Computed values

Task: estimate the GGA-PBEsol result for Al2 Ga1 In1 O6 (space group R3, no. 146).
Answer: unit cell volume (hexagonal axes) 290.2 Å³ and number of formula units Z 3

Task: estimate the PET-OMat-S (machine-learned potential) result for Pt3Ni3Ge2Si (space group Pm).
Answer: volume of the unit cell 124.2 Å³, number of atoms in the cell 9 and volume per atom 13.80 Å³

Task: estimate the GGA-PBE result for rhombohedral NiHf(BO$_3$)$_2$ (space group R$\bar{3}$, rhombohedral).
Answer: unit-cell volume (hexagonal axes) 297.3 Å³, number of formula units Z 3 and volume per atom 9.910 Å³

Q: What does PET-MAD-S 1.6 (machine-learned potential) give for rhombohedral AlZrN$_2$ (space group R$\bar{3}$m, rhombohedral)?
A: The unit cell volume (hexagonal axes, 12 atoms) is 123.2 Å³.

Q: What does SCAN+rVV10 give for MgHgS2 (space group R-3m)?
A: The cell volume V (hexagonal axes) is 283.0 Å³ and the number of atoms in the cell is 12.

Task: estimate the r²SCAN result for hexagonal BaPd$_3$Au$_2$ (space group P6/mmm, hexagonal).
Answer: volume of the unit cell (Z = 1) 123.2 Å³ and volume per atom 20.53 Å³

Q: What does HSE06+D3 give for C6H10INO2 (space group P-1)?
A: The cell volume V (40 atoms) is 406.0 Å³.

Q: What does r2SCAN+U give for monoclinic Mg$_2$Cr(PO$_4$)$_2$ (space group P2$_1$/c, monoclinic)?
A: The unit cell volume is 341.6 Å³ and the number of atoms in the cell is 26.